First-principles data

formula & space group & method & remark & result \\
\hline
TaMoRu3Rh3 & P-6m2 & r²SCAN & - & cell volume V (8 atoms) 113.6 Å³ \\
AlSb & F-43m & BEEF-vdW & - & cell volume V (8 atoms) 244.9 Å³ \\
Y3Au2Mg3 & P-62m & PET-OMat-S (machine-learned potential) & - & cell volume V (8 atoms) 199.8 Å³; volume per atom 24.97 Å³ \\
Pt2Si (diplatinum silicide) & P-62m & GGA-PBEsol & - & cell volume V 129.3 Å³; number of atoms in the cell 9; volume per atom 14.37 Å³ \\
CsPd4Si4 & I4/m & r2SCAN+rVV10 & - & cell volume V (18 atoms) 332.5 Å³; volume per atom 18.47 Å³ \\
Sr4Bi2O & I4/mmm & PBEsol+D3 & - & cell volume V 420.6 Å³; number of atoms in the cell 14; volume per atom 30.04 Å³ \\
MgLa3Ce3Sn & P-4m2 & PET-OMat-S (machine-learned potential) & - & cell volume V (8 atoms) 244.0 Å³ \\
CuCoIn2Se5 & P1 & r2SCAN+rVV10 & - & cell volume V (Z = 8) 1673 Å³; volume per atom 23.23 Å³ \\
LiPdP & F-43m & r²SCAN & - & cell volume V (12 atoms) 177.7 Å³; volume per atom 14.80 Å³ \\
Bi2VTe5 & C2/m & r2SCAN+rVV10 & - & cell volume V (Z = 20) 5138 Å³ \\
Pb4Sn2S2Te3Se & Amm2 & HSE06 & - & cell volume V 750.7 Å³; number of atoms in the cell 24 \\
AgAlTe2 (silver aluminum telluride) & Cm & GGA-PBEsol & doubtful: it relaxed to a cell whose proportions differ from the given one's by over 8% & cell volume V (8 atoms) 243.7 Å³ \\
fluorite cadmium fluoride & Fm-3m & GGA-PBE & - & cell volume V 164.6 Å³; number of atoms in the cell 12; volume per atom 13.71 Å³ \\
Ta3Ru5B2 & P4/mbm & r²SCAN & - & cell volume V 264.2 Å³; number of atoms in the cell 20 \\
AsI7 & P-42_1m & r2SCAN+rVV10 & - & cell volume V (16 atoms) 780.6 Å³ \\
Rh3SbTe2 & P6_3/mmc & r2SCAN+rVV10 & - & cell volume V 256.9 Å³; number of formula units Z 2 \\
Ge8Se7S & P-1 & r2SCAN+rVV10 & - & cell volume V (32 atoms) 747.5 Å³; volume per atom 23.36 Å³ \\
ZrO2 (zirconia) & P4/n & r²SCAN & - & cell volume V 328.5 Å³; number of atoms in the cell 30 \\
RbNaHfF6 & P4/nmm & r²SCAN & - & cell volume V (Z = 2) 318.8 Å³ \\
PrCoMnSi2 & I-4m2 & GGA-PBEsol & - & cell volume V (Z = 2) 147.8 Å³ \\
NaCl-type lithium hydride & - & GGA-PBE & - & cell volume V (Z = 4) 65.25 Å³; volume per atom 8.156 Å³ \\
Cu3ScO3 & Pnna & r2SCAN+rVV10 & - & cell volume V (Z = 8) 663.6 Å³ \\
CsTlBr2 & P-3m1 & PET-MAD-S 1.6 (machine-learned potential) & - & cell volume V 170.2 Å³; number of atoms in the cell 4 \\
La3PSe2 & C2/m & r2SCAN+D4 & - & cell volume V (Z = 2) 336.2 Å³ \\